When Gd15LuBi16O48 (R3) is calculated with r²SCAN, the unit cell volume (hexagonal axes, Z = 3) is 3797 Å³.

When BiSn₂Pd₈ (C2/m) is calculated with PET-OMAD-S (machine-learned potential), the unit cell volume is 362.7 Å³, the number of formula units Z is 2 and the volume per atom is 16.49 Å³.

When Sn (Pm-3m) is calculated with GGA-PBEsol, the unit-cell volume (1 atom) is 27.91 Å³ and the volume per atom is 27.91 Å³.

We ran PET-OMAD-S (machine-learned potential) on In4SbAs3 (P-43m) and found that its cell volume V (8 atoms) is 238.3 Å³.